r2SCAN gives WRhNi2 (P4/mmm) a cell volume V (4 atoms) of 50.16 Å³.
SOGGA gives Y3Ag2 (Cmmm) a cell volume V of 251.8 Å³, a number of formula units Z of 2 and a volume per atom of 25.18 Å³.
r2SCAN gives TiW2Ga (P4/mmm) a cell volume V of 62.05 Å³, a number of formula units Z of 1 and a volume per atom of 15.51 Å³.
r2SCAN+rVV10 gives Tl3Ga5O12 (Pc) a cell volume V (40 atoms) of 472.4 Å³.
PBE predicts that CsRbHfF6 (P3m1) has a cell volume V (9 atoms) of 179.1 Å³.
r2SCAN gives Li3RhAl2 (P3m1) a cell volume V of 83.04 Å³ and a number of atoms in the cell of 6.
r2SCAN predicts that NiMn10N8 (C2/m) has a cell volume V of 381.5 Å³, a number of atoms in the cell of 38 and a volume per atom of 10.04 Å³.
r2SCAN predicts that KMo3S3 (P6_3/m) has a cell volume V of 300.3 Å³, a number of formula units Z of 2 and a volume per atom of 21.45 Å³.
PBE gives LuFe2Ga (Pnma) a cell volume V of 263.2 Å³ and a number of formula units Z of 4.
MACE-MPA-0 (machine-learned potential) gives Pb3Zn2S5 (I-4m2) a cell volume V (20 atoms) of 571.4 Å³.
PBEsol gives TiPtPb (F-43m) a cell volume V (Z = 4) of 245.0 Å³.
r2SCAN predicts that Mo4Mn5CrFe2 (C2/m) has a cell volume V (24 atoms) of 290.8 Å³ and a volume per atom of 12.12 Å³.
PBEsol gives Pb5GeSn4 (R3m) a cell volume V (hexagonal axes) of 1103 Å³ and a number of formula units Z of 3.
r2SCAN+SOC gives CaAl2C2 (P-3m1) a cell volume V (5 atoms) of 64.81 Å³ and a volume per atom of 12.96 Å³.
r2SCAN predicts that Y2Ge (Pmma) has a cell volume V (Z = 16) of 1261 Å³ and a volume per atom of 26.27 Å³.
r2SCAN predicts that Ti4N5 (I4/m) has a cell volume V of 183.9 Å³ and a number of atoms in the cell of 18.